Simulation summary

DFT (r2SCAN) gives hexagonal V6N7 in P-6m2 a conventional cell volume of 110.2 Å³ and a number of atoms in the cell of 13.
DFT (PBE) gives MgCoRh2 in Fm-3m a unit cell volume (16 atoms) of 223.5 Å³.
DFT (r2SCAN) gives tetragonal CrCu3Au12 in P4/mmm a conventional cell volume (16 atoms) of 261.6 Å³.
hybrid DFT (HSE06) gives tetragonal Ta3NbRe2 in P4/mmm a volume of the unit cell of 100.2 Å³, a number of formula units Z of 1 and a volume per atom of 16.70 Å³.
DFT (PBEsol) predicts that orthorhombic KTlAu2I4 in I222 has a unit cell volume of 584.4 Å³ and a number of formula units Z of 2.
DFT (PBEsol) predicts that monoclinic CoNiSi4 in C2/m has a unit-cell volume (Z = 4) of 303.4 Å³.
r²SCAN+D4 predicts that hexagonal zirconium diiodide (ZrI2) in P63/mmc has a volume of the unit cell of 188.9 Å³, a number of formula units Z of 2 and a volume per atom of 31.48 Å³.
DFT (PBE) gives t-zirconia a unit-cell volume (Z = 2) of 69.29 Å³.
vdW-DF3-opt2 gives rhombohedral SmGeO in R-3m a conventional cell volume (hexagonal axes, Z = 6) of 333.5 Å³.
PET-OMAD-S (machine-learned potential) predicts that rhombohedral In4AlN5 in R3m has a cell volume (hexagonal axes) of 434.7 Å³ and a number of atoms in the cell of 30.
PET-MAD-S 1.6 (machine-learned potential) gives cubic B4SbAs3 in P-43m a cell volume V of 118.3 Å³ and a number of atoms in the cell of 8.
DFT (PBEsol) gives trigonal Ag2InGaO4 in P-31m a volume of the conventional unit cell of 317.1 Å³ and a number of atoms in the cell of 24.
DFT (r2SCAN) predicts that monoclinic CeNiNpS4 in P21/m has a cell volume (14 atoms) of 285.0 Å³ and a volume per atom of 20.36 Å³.
MACE-MPA-0 (machine-learned potential) gives trigonal InAlNSb in P3m1 a unit cell volume of 89.02 Å³, a number of atoms in the cell of 4 and a volume per atom of 22.25 Å³.
hybrid DFT (HSE06) predicts that β-silicon triboride has a unit cell volume (64 atoms) of 647.0 Å³ and a volume per atom of 10.11 Å³.
DFT (r2SCAN) gives monoclinic Pd3Mn7 in C2/m (remark: doubtful: it relaxed to a cell whose proportions differ from the given one's by over 8%) a conventional cell volume (Z = 2) of 308.1 Å³.
MACE-MPA-0 (machine-learned potential) gives tetragonal Co4Cu5 in I4/mmm a volume of the unit cell (18 atoms) of 206.9 Å³.
PET-OMat-S+D3(BJ) (machine-learned potential) predicts that orthorhombic SiGeO4 in Cmmm has a volume of the conventional unit cell of 104.6 Å³, a number of atoms in the cell of 12 and a volume per atom of 8.713 Å³.
r²SCAN+D3(BJ) gives monoclinic GaTe in C2/m a unit cell volume of 731.7 Å³ and a number of atoms in the cell of 24.
DFT (PBEsol) predicts that trigonal BePbSnSe3 in P3m1 has a cell volume V of 148.9 Å³, a number of formula units Z of 1 and a volume per atom of 24.82 Å³.
DFT (r2SCAN) predicts that orthorhombic ScTa2C3 in Immm has a unit-cell volume of 136.6 Å³ and a number of formula units Z of 2.
DFT (r2SCAN) predicts that rhombohedral CuTaO3 in R-3c has a cell volume V (hexagonal axes) of 330.0 Å³ and a number of atoms in the cell of 30.
OFR2 predicts that MgAg2SnS4 in P-42m has a cell volume (Z = 1) of 186.6 Å³.
r²SCAN+U predicts that rhombohedral Y3MoO6 in R-3 has a volume of the unit cell (hexagonal axes) of 853.2 Å³, a number of atoms in the cell of 60 and a volume per atom of 14.22 Å³.
DFT (PBEsol) gives tetragonal In2AlTe4 in I-4 a unit-cell volume (Z = 2) of 484.5 Å³ and a volume per atom of 34.61 Å³.
PET-OMat-S (machine-learned potential) gives HfGe2Si3N8 in Cm a unit cell volume (28 atoms) of 278.5 Å³.
HSEsol predicts that tetragonal GaAlSb2 in P-4m2 has a unit cell volume (4 atoms) of 113.7 Å³.
DFT (PBE) gives monoclinic ZrSi2N4 in P21/m a volume of the conventional unit cell of 176.7 Å³ and a number of formula units Z of 2.
PBE+D3(BJ) predicts that HfSeTe in Cm has a volume of the unit cell of 640.3 Å³ and a number of formula units Z of 8.
DFT (PBEsol) gives A15 Mo3Ge in Pm-3n a volume of the conventional unit cell of 118.4 Å³ and a number of formula units Z of 2.
CHGNet 0.3.0 (machine-learned potential) gives topaz-type Al2GeO4F2 a unit cell volume (Z = 4) of 378.9 Å³.
PET-OMat-S (machine-learned potential) predicts that tetragonal Zr4NbC4 in I4/m has a conventional cell volume (18 atoms) of 253.1 Å³.